ordered Sn0.25Si0.75 (P3m1) by GFN1-xTB (tight binding) -> volume 24.4 Å³/atom